With r2SCAN meta-GGA, we obtain for a (112)-oriented Al<sub>2</sub>Zn<sub>2</sub>Ce surface (space group I4/mmm) a r2SCAN molecular adsorption energy of CO<sub>2</sub> of -1.28 eV.